TmPt2Al (P6_3/mmc) was studied in r²SCAN, where its unit cell volume equals 144.5 Å³ and its number of atoms in the cell equals 8.

zinc-blende NbN was studied in r²SCAN, where its unit cell volume equals 107.2 Å³ and its number of formula units Z equals 4.

Within PBE+U, NdFe3Co4O12 (P1) is found to have a cell volume V of 212.0 Å³, a number of formula units Z of 1 and a volume per atom of 10.60 Å³.

kesterite-type Cu2ZnSnS4 was studied in HSE06+D3, where its volume of the conventional unit cell equals 309.9 Å³ and its number of atoms in the cell equals 16.

Within GGA-PBEsol, ZrTiN2 (R-3m) is found to have a volume of the unit cell (hexagonal axes) of 126.6 Å³ and a number of formula units Z of 3.

CuV5O12 (C2) was studied in HSE06, where its unit cell volume (Z = 2) equals 487.1 Å³ and its volume per atom equals 13.53 Å³.

Within LDA, Ba2ScTaO6 (P4/mmm) is found to have a unit cell volume (10 atoms) of 134.3 Å³.

Pb2CdBeSe4 (P3m1) was studied in PET-MAD-S 1.6 (machine-learned potential), where its unit-cell volume (8 atoms) equals 237.3 Å³.

Within GGA-PBEsol, Li4(O2)F3 (R-3m) is found to have a conventional cell volume (hexagonal axes) of 225.2 Å³ and a number of atoms in the cell of 27.

FeNbVO6 (P1) was studied in BEEF-vdW, where its unit-cell volume (9 atoms) equals 112.6 Å³.

PdSn4 (Ccce) was studied in optB86b-vdW, where its cell volume (Z = 4) equals 484.0 Å³.

Fe7Ir3PdNi3 (P4mm) was studied in GGA-PBEsol, where its volume of the conventional unit cell equals 167.6 Å³ and its number of formula units Z equals 1.

ordered Cs0.5Li0.5Cl (C2/c) was studied in r²SCAN+rVV10, where its volume of the unit cell (32 atoms) equals 924.5 Å³.

LaW2Si2C (P4/mmm) was studied in r²SCAN, where its cell volume V equals 98.22 Å³, its number of formula units Z equals 1 and its volume per atom equals 16.37 Å³.

T12-Si was studied in LAK, where its cell volume (12 atoms) equals 252.4 Å³.

Within r²SCAN, Gd2BiO2 (I4/mmm) is found to have a unit cell volume of 208.4 Å³ and a number of formula units Z of 2.

TaVPd10 (C2/m) was studied in r²SCAN, where its cell volume V equals 359.9 Å³ and its number of atoms in the cell equals 24.

BaSrAuZn (R3m) was studied in GGA-PBEsol, where its unit cell volume (hexagonal axes) equals 425.9 Å³ and its number of formula units Z equals 3.

Ba2TaS2Se2 (I4/mmm) was studied in GGA-PBEsol, where its cell volume V equals 367.4 Å³ and its number of formula units Z equals 2.

Within r²SCAN, CsPd9Ag6S2 (P-3) is found to have a unit-cell volume (Z = 1) of 346.5 Å³.

Within PBE+D3, InAl3P2Sb2 (Pm) is found to have a cell volume V of 207.6 Å³ and a number of formula units Z of 1.

Within r²SCAN, Mg2HgZn3O6 (P3m1) is found to have a volume of the unit cell (12 atoms) of 150.9 Å³.

Within HSE06, Zn3Hg2Te5 (R3m) is found to have a unit cell volume (hexagonal axes) of 944.4 Å³ and a number of formula units Z of 3.

Within r²SCAN+rVV10, CsHI (Immm) is found to have a cell volume (Z = 4) of 502.7 Å³.